Calculated properties

formula	space group	case	functional	remark	result
Li₆O₆Te	No. 148	-	HSE06	-	calculated minimum direct energy gap 5.26 eV; bandgap calculated with spin–orbit coupling (SOC) 5.05 eV; calculated lowest direct energy gap with spin–orbit effects 5.27 eV
P₅Re₂	No. 2	-	r2SCAN	-	energy above hull (E_hull) 0.0 meV atom⁻¹; E_coh 5.02 eV per atom; theoretical density 7.98 g/cm³; E_form (SOC) -0.417 eV per atom
NaAgOsBr6	P-31c	189Os Mössbauer spectrum	r2SCAN+rVV10	-	Os isomer shift relative to a ¹⁸⁹Ir source 1.16 mm/s
Nb₂PtV₃	No. 194	-	r2SCAN	-	Nb 4d projected DOS at the Fermi level (states/eV per Nb atom) 0.99; V 3d projected DOS at the Fermi level (states/eV per V atom) 0.97; Pt 5d projected DOS at the Fermi level (states/eV per Pt atom) 0.41
CuGaSe₄Si	No. 82	p-type conduction	r2SCAN + SOC	-	highest power factor normalised by the relaxation time at 300 K 39 ×10¹⁰ W/(m K² s); highest power factor normalised by the relaxation time at 600 K 52 ×10¹⁰ W/(m K² s); highest power factor normalised by the relaxation time at 900 K 52 ×10¹⁰ W/(m K² s)
cubic LaZn(110)/rhombohedral GeTe(112̄0) interface	-	-	r2SCAN+rVV10	this method failed a lab check: work of separation	work of interfacial separation 2.81 J/m^2
Au₂BaInSe₄	No. 23	-	r2SCAN+rVV10	-	interband contribution to ε2 at 3 eV 8.1; interband contribution to ε2 at 5 eV 6.2
CoPtSi₂Ti₂	No. 160	-	HISS	-	D(E) averaged from about 0.2 eV below to about 0.2 eV above EF 0.423 states/eV per atom
oldhamite (CaS)	-	p-type conduction	HSE06 + SOC	-	highest power factor normalised by the relaxation time at 300 K 8.9 ×10¹⁰ W/(m K² s); highest power factor normalised by the relaxation time at 600 K 28 ×10¹⁰ W/(m K² s); highest power factor normalised by the relaxation time at 900 K 51 ×10¹⁰ W/(m K² s)
B₄Cu₂Mn	No. 71	-	SCAN+rVV10	doubtful: it includes the strain energy of another functional's geometry	ΔHf 0.06 eV per atom
Cu₃GaTi₂	No. 123	-	HSE06	-	calculated band gap 0.00 eV
Ca3MgAg8	R3m	-	r2SCAN	-	bare Drude plasma energy 4.71 eV; lowest bare plasma energy over all polarisations 4.41 eV; energy of the lowest-lying plasmon 9.04 eV; plasmonic quality factor −ε1/ε2 at 633 nm 2.5; solar-weighted absorptance of an optically thick sample 19 %; light transmittance τv of a 10 nm layer 52 %
F₆K₂V	No. 12	-	r2SCAN+U	-	n(K 3p) per atom summed over filled states 6.0; VBM-referenced center of mass of the occupied K 3p partial DOS -11.83 eV; n(V 3d) per atom summed over filled states 2.7; VBM-referenced center of mass of the occupied V 3d partial DOS -4.27 eV; n(F 2p) per atom summed over filled states 5.6; VBM-referenced center of mass of the occupied F 2p partial DOS -4.09 eV
CrITe	No. 59	-	r2SCAN+rVV10	-	saturation magnetic polarisation Js 0.39 T; spin polarization P at the Fermi energy 61 %
I4/mcm TlSe(211) on Fddd Sc2Te3(001)	-	-	r2SCAN+rVV10 with HSE06 band edges	-	valence band lineup (TlSe measured from Sc₂Te₃) -0.18 eV; conduction band lineup (TlSe measured from Sc₂Te₃) 0.01 eV
Cl₁₀H₃₀N₁₀PtRu₂	No. 12	-	r2SCAN+rVV10	-	principal EFG component Vzz at the Ru site -23.0 ×10²¹ V/m²; ηQ(Ru) 0.33; unsigned quadrupole coupling constant (QCC) of Ru 256 MHz; highest Ru NQR frequency 75.0 MHz
benitoite-type CaKO₉P₃	-	-	r2SCAN	-	ΔHf -2.63 eV per atom
Cl₆RaRu	No. 15	-	HSE06	-	calculated band gap 1.95 eV
Ba2PdZn4Si3	P-4m2	-	r2SCAN	-	mean interband ε″ (800–2500 nm) 20
HgS₂Zn	No. 115	-	r2SCAN	-	piezoelectric stress coefficient e33 maximized over crystal orientation 0.61 C/m²; maximum longitudinal piezoelectric coefficient d33* 10.0 pC/N; highest piezoelectric d constant for shear deformation 21.7 pC/N; magnitude of the hydrostatic piezoelectric coefficient dh 0.0 pC/N; largest longitudinal piezoelectric voltage constant 68.3 mV m/N; largest squared electromechanical coupling coefficient for thickness vibration 2.4 %
Ca₃Cr₂O₈	No. 5	-	r2SCAN+U and HSE06	-	maximum thickness-shear-mode (TSM) coupling coefficient k² 6.8 %; thin-film piezo coefficient e31f (max.) 1.19 C/m²; largest energy harvesting figure of merit e31,f²/ε 5.7 GPa
MgNb₂O₅	No. 63	-	r2SCAN	-	lowest zone-centre optic mode frequency (negative when imaginary) -45.63 cm^-1
Cu₂Ni₃Sc	No. 191	-	r2SCAN	-	bare Drude plasma energy 4.30 eV; lowest bare plasma energy over all polarisations 3.90 eV; energy of the lowest-lying plasmon 7.68 eV; plasmonic quality factor −ε1/ε2 at 633 nm 0.57; solar-weighted absorptance of an optically thick sample 34 %; light transmittance τv of a 10 nm layer 29 %
La₆P₄Sn	No. 63	(100) facet, La6P4Sn termination above La6P4Sn	r2SCAN+rVV10	-	E_vac − EF 2.83 eV
Hf2ZrN	Cmmm	-	r2SCAN	-	bare Drude plasma energy 3.74 eV; lowest bare plasma energy over all polarisations 3.01 eV; energy of the lowest-lying plasmon 16.63 eV; solar-weighted absorptance of an optically thick sample 46 %; light transmittance τv of a 10 nm layer 24 %; bandwidth of hyperbolic dispersion 0.00 eV
Al₂GaO₆V	No. 146	at 300 K	r2SCAN+U	-	phonon frequency at which cumulative κ_lat reaches 50% of the total 97 cm^-1; phonon frequency at which cumulative κ_lat reaches 90% of the total 235 cm^-1
RuOBrCl	Imm2	-	r2SCAN+rVV10	-	energy above hull (E_hull) 3 meV atom⁻¹; E_coh 3.93 eV per atom; theoretical density 4.98 g/cm³
LiMgPS₄	No. 82	-	HSE06	-	calculated band gap 3.86 eV
Bi₅NO₁₀	No. 14	Mg on the Bi site, site 4e at 0.3 0.56 0.41, in equilibrium with the phases into which the crystal would decompose	r2SCAN with HSE06 band edges	further charges may be stable	charge-state 0 formation energy (EF at the VB maximum) 1.80 eV; charge-state -1 formation energy (EF at the VB maximum) 2.70 eV
Zn₂₀Sn₂₀O₆₀ glass	-	interstitial C atom, mean over sites	HSE06	this method failed its lab check; a learned potential made the glass; only 1 of 6 sites gave a value	effective on-site correlation energy U at charge +3 -1.40 eV; effective on-site correlation energy U at charge -1 0.36 eV
AuBa₂NNi	No. 123	-	r2SCAN	-	reflectance (λ = 450 nm) 27 %; reflectance (λ = 550 nm) 42 %; reflectance (λ = 633 nm) 43 %; reflectance (λ = 650 nm) 44 %
AlVO4	Cmcm	-	PBEsol	-	compression modulus 114 GPa